Nb2Se9 (P-1) by r2SCAN+rVV10 → ΔE_hull 0.0 meV/atom, cohesive energy 4.03 eV atom⁻¹, crystallographic density D_x 5.21 g/cm3
Li4Be3(PO4)3Cl (P-43n) by r2SCAN meta-GGA → magnitude of the O quadrupole coupling constant 5.73 MHz, highest-frequency O NQR line 1.68 MHz, electric field gradient (EFG) V_zz at chlorine nuclei 0.00 ×10²¹ V/m²
cubic Rb2O(111) grown on tetragonal Na2HgO2(001), fit 3 by r2SCAN+rVV10 → work of separation W_sep 0.230 J/m2, shortest nearest-neighbour distance across the interface 3.01 angstrom, dipole potential step across the interface -0.313 eV
calcite-type GaBO3 (R-3c), temperature: 300 by Boltzmann equation in r2SCAN → BTE-calculated mean phonon thermal conductivity κ_ph at 300 K using the r²SCAN functional 17.12 W/mK, κ_lat along the lowest-conductivity axis (T = 300 K, r²SCAN) 16.9 W/mK, max/min LTC anisotropy at 300 K (DFT-r2SCAN + BTE) 1.04, average phonon linewidth-to-frequency ratio at 300 K from the Boltzmann transport equation with r2SCAN 1.09 %, fractional contribution of intermode tunnelling to κ_ph at T = 300 K from the phonon Boltzmann equation in r2SCAN 2.10 %